Calculated properties

| formula | space group | system | method | remark | result |
|---|---|---|---|---|---|
| InAgP2Se6 | P-31c, no. 163 | V_Se, in the growth limit that most favours this defect | r²SCAN+rVV10 with HSE06 band edges | further charges may be stable | formation energy (charge 0, Fermi level at VBM) 0.61 eV |
| InMg2AgSe4 | I-42m, no. 121 | V_Mg, in the growth limit that most favours this defect | r²SCAN+rVV10 with HSE06 band edges | further charges may be stable | formation energy (charge +4, Fermi level at VBM) 2.66 eV; formation energy (charge +3, Fermi level at VBM) 1.98 eV; formation energy (charge +2, Fermi level at VBM) 1.68 eV; formation energy (charge +1, Fermi level at VBM) 2.22 eV; formation energy (charge -1, Fermi level at VBM) 2.68 eV; formation energy (charge -2, Fermi level at VBM) 3.96 eV |
| Ga2CuAgO4 | P-6m2, no. 187 | O_i, in the growth limit that most favours this defect | r²SCAN with HSE06 band edges | - | formation energy (charge +1, Fermi level at VBM) 0.67 eV; formation energy (charge 0, Fermi level at VBM) 1.39 eV; formation energy (charge -2, Fermi level at VBM) 5.64 eV |
| AlVO4 | C2/m | interstitial Al, in the growth that favours it most | r²SCAN with HSE06 band edges | - | formation energy (charge +3, Fermi level at VBM) -3.86 eV; formation energy (charge +2, Fermi level at VBM) -1.69 eV; formation energy (charge +1, Fermi level at VBM) 0.99 eV; formation energy (charge 0, Fermi level at VBM) 3.69 eV |
| MgCu2GeTe4 | I-42m, no. 121 | Sb_Ge, in the growth limit that most favours this defect | r²SCAN+rVV10 with HSE06 band edges | - | formation energy (charge +1, Fermi level at VBM) 0.52 eV; formation energy (charge 0, Fermi level at VBM) 1.00 eV; formation energy (charge -1, Fermi level at VBM) 1.89 eV |
| La2O2Te | I4/mmm, no. 139 | Cl_O, in the growth limit that most favours this defect | r²SCAN with HSE06 band edges | further charges may be stable | formation energy (charge +1, Fermi level at VBM) -0.14 eV |
| alpha-Zn2V2O7 | C2/c | Al on Zn's site, in the growth that favours it most | r²SCAN with HSE06 band edges | further charges may be stable | formation energy (charge +1, Fermi level at VBM) -2.55 eV |
| Li8N2Te | I41md, no. 109 | Te_i, in the growth limit that most favours this defect | r²SCAN with HSE06 band edges | further charges may be stable | formation energy (charge -1, Fermi level at VBM) 7.99 eV; formation energy (charge -2, Fermi level at VBM) 10.34 eV |
| Sn2Al2Ca2O9 | Pbcn, no. 60 | Ga_Sn, in the growth limit that most favours this defect | r²SCAN with HSE06 band edges | - | formation energy (charge +2, Fermi level at VBM) 0.62 eV; formation energy (charge 0, Fermi level at VBM) 1.57 eV; formation energy (charge -1, Fermi level at VBM) 3.26 eV |
| CdMgTe2 | I-42d, no. 122 | Mg_Cd, in the growth limit that most favours this defect | r²SCAN+rVV10 with HSE06 band edges | - | formation energy (charge +2, Fermi level at VBM) 0.97 eV; formation energy (charge 0, Fermi level at VBM) -0.01 eV |
| tetragonal LiBO2 | - | F_O, in the growth limit that most favours this defect | r²SCAN with HSE06 band edges | further charges may be stable | formation energy (charge +1, Fermi level at VBM) -2.91 eV; formation energy (charge 0, Fermi level at VBM) 3.87 eV; formation energy (charge -1, Fermi level at VBM) 10.47 eV |
| sulvanite NbCu3Te4 | P-43m, no. 215 | V_Cu, in the growth limit that most favours this defect | r²SCAN+rVV10 with HSE06 band edges | - | formation energy (charge 0, Fermi level at VBM) 1.19 eV; formation energy (charge -1, Fermi level at VBM) 1.27 eV |
| Lu2CaO4 | Pnma, no. 62 | Lu_Ca, in the growth limit that most favours this defect | r²SCAN with HSE06 band edges | - | formation energy (charge +1, Fermi level at VBM) -3.79 eV; formation energy (charge -1, Fermi level at VBM) 6.30 eV |
| TeSeO4 | Cc, no. 9 | H_i, in the growth limit that most favours this defect | r²SCAN with HSE06 band edges | - | formation energy (charge +1, Fermi level at VBM) -1.23 eV; formation energy (charge 0, Fermi level at VBM) 1.67 eV; formation energy (charge -1, Fermi level at VBM) 4.04 eV |
| GaCdPS | R3m, no. 160 | In_Cd, in the growth limit that most favours this defect | r²SCAN with HSE06 band edges | - | formation energy (charge +1, Fermi level at VBM) -1.22 eV; formation energy (charge 0, Fermi level at VBM) 0.89 eV; formation energy (charge -1, Fermi level at VBM) 3.46 eV |
| IrPTe | Pbca, no. 61 | C_P, in the growth limit that most favours this defect | r²SCAN with HSE06 band edges | further charges may be stable | formation energy (charge -1, Fermi level at VBM) 4.03 eV |
| Te2SeO7 | Pmn21, no. 31 | Cu_i, chemical potentials set by the host's decomposition products | r²SCAN+rVV10 with HSE06 band edges | further charges may be stable | formation energy (charge +3, Fermi level at VBM) -1.86 eV; formation energy (charge +2, Fermi level at VBM) -1.91 eV; formation energy (charge 0, Fermi level at VBM) 1.23 eV; formation energy (charge -1, Fermi level at VBM) 3.17 eV |
| KAsF6 | R-3m, no. 166 | Nd_K, in the growth limit that most favours this defect | r²SCAN with HSE06 band edges | - | formation energy (charge +2, Fermi level at VBM) -6.45 eV; formation energy (charge 0, Fermi level at VBM) 2.63 eV |
| SnNa2K3P3 | Cmce, no. 64 | Sb_Sn, in the growth limit that most favours this defect | r²SCAN+rVV10 with HSE06 band edges | - | formation energy (charge +1, Fermi level at VBM) 0.18 eV |
| GaMg2AgS4 | I-42m, no. 121 | V_Ga, in the growth limit that most favours this defect | r²SCAN with HSE06 band edges | further charges may be stable | formation energy (charge -3, Fermi level at VBM) 9.17 eV |
| Ba5Si8O21 | C2/c | O vacancy, site 8f at 0.2 0.39 0.65, in the growth that favours it most | r²SCAN with HSE06 band edges | further charges may be stable; The perfect crystal gains by a distortion that a defect or a carrier set off in another calculation, so it is probably unstable at 0 K, and these numbers are for the undistorted form | formation energy (charge +2, Fermi level at VBM) -2.94 eV; formation energy (charge +1, Fermi level at VBM) -0.89 eV; formation energy (charge 0, Fermi level at VBM) 0.84 eV |
| InVO4 | Cmcm | F on O's site, site 8f at 0 0.25 0.05, in the growth that favours it most | r²SCAN with HSE06 band edges | further charges may be stable | formation energy (charge +1, Fermi level at VBM) -2.27 eV; formation energy (charge 0, Fermi level at VBM) 0.94 eV |
| Ba3AlB3O9 | R-3, no. 148 | K_Ba, in the growth limit that most favours this defect | r²SCAN with HSE06 band edges | further charges may be stable | formation energy (charge 0, Fermi level at VBM) 1.19 eV; formation energy (charge -1, Fermi level at VBM) 2.54 eV |
| zinc-blende GaAs | F-43m | C on As's site, in the growth that favours it most | r²SCAN with HSE06 band edges | - | formation energy (charge 0, Fermi level at VBM) 2.13 eV; formation energy (charge -1, Fermi level at VBM) 2.16 eV |
| Ag3LaP2S8 | C2/c, no. 15 | Nd_La, in the growth limit that most favours this defect | r²SCAN with HSE06 band edges | - | formation energy (charge 0, Fermi level at VBM) -0.06 eV |
| Sr3As4 | Fdd2 | O on As's site, site 16b at 0.09 0.33 0.48, in the growth that favours it most | r²SCAN+rVV10 with HSE06 band edges | further charges may be stable | formation energy (charge +1, Fermi level at VBM) 1.50 eV; formation energy (charge -1, Fermi level at VBM) 2.29 eV |
| BaZnTe2O7 | Ama2 | N on O's site, site 4b at 0.25 0.48 0.97, in the growth that favours it most | r²SCAN with HSE06 band edges | - | formation energy (charge +2, Fermi level at VBM) 1.50 eV; formation energy (charge +1, Fermi level at VBM) 2.29 eV; formation energy (charge 0, Fermi level at VBM) 3.76 eV; formation energy (charge -1, Fermi level at VBM) 5.62 eV |
| monoclinic Bi2O3 | - | V_Bi, at (0.02, 0.18, 0.36), Wyckoff 4e, for the growth condition that minimizes the defect's E_f | r²SCAN with HSE06 band edges | further charges may be stable | formation energy (charge -3, Fermi level at VBM) 6.25 eV |
| MoWS4 | P-6m2, no. 187 | N_S, 2h position, fractional coordinates 1/3, 2/3, 0.13, in the growth environment where the defect forms most easily | r²SCAN+rVV10 with HSE06 band edges | - | formation energy (charge 0, Fermi level at VBM) 1.48 eV; formation energy (charge -1, Fermi level at VBM) 1.79 eV |
| monoclinic TaRbO3 | - | Cl_O, most favourable growth environment for this defect, position 4i, (x, y, z) = (0.33, 0, 0.91) | r²SCAN with HSE06 band edges | - | formation energy (charge +1, Fermi level at VBM) -2.58 eV; formation energy (charge 0, Fermi level at VBM) 1.67 eV; formation energy (charge -1, Fermi level at VBM) 6.69 eV |
| Zn4SeS3 | P-43m, no. 215 | N_S, in the growth limit that most favours this defect | r²SCAN with HSE06 band edges | - | formation energy (charge +2, Fermi level at VBM) 3.15 eV; formation energy (charge +1, Fermi level at VBM) 3.03 eV; formation energy (charge 0, Fermi level at VBM) 2.78 eV; formation energy (charge -1, Fermi level at VBM) 3.08 eV |
| Tb3ONSe2 | C2/m, no. 12 | Mg_Tb, most favourable growth environment for this defect, position 4i, (x, y, z) = (0.19, 0, 0.68) | r²SCAN with HSE06 band edges | further charges may be stable | formation energy (charge 0, Fermi level at VBM) 2.08 eV; formation energy (charge -1, Fermi level at VBM) 2.65 eV |